First-principles data

Compound, Symmetry, Theory, Result
Cd4ZnS3Te2, "R3m, rhombohedral", SevenNet-0+D3(BJ) (machine-learned potential), conventional cell volume (hexagonal axes) 820.8 Å³; number of atoms in the cell 30
MnCoB, Fmmm, r²SCAN, unit cell volume (24 atoms) 218.6 Å³
LiFe2TaO6, "Fdd2, orthorhombic", r2SCAN+U, cell volume V (Z = 8) 868.8 Å³
GeC, P-6m2, rev-vdW-DF2, unit cell volume (Z = 2) 63.23 Å³
O3-sodium cobalt oxide, -, r2SCAN+rVV10, unit cell volume (hexagonal axes) 110.2 Å³; number of formula units Z 3
C20H28N6O6, "P-1, triclinic", r2SCAN+rVV10, volume of the unit cell 505.2 Å³; number of atoms in the cell 60
BiSbSe4, "P-1, triclinic", rev-vdW-DF2, cell volume V (Z = 2) 346.7 Å³
Ga6Sb4AsP, "Cm, monoclinic", PET-MAD-S 1.6 (machine-learned potential), unit cell volume 629.2 Å³; number of formula units Z 2; volume per atom 26.22 Å³